Computed values

[r2SCAN+U] BaDyFe₄O₇ (space group P1, triclinic), fluorine interstitial (Fᵢ) (remark: 4f moments left out): binding energy of a single interstitial F atom = 3.80 eV, volume occupied by a single inserted F atom = 8.7 Å³, change in total magnetic moment of the cell on adding one F atom = -1 μ_B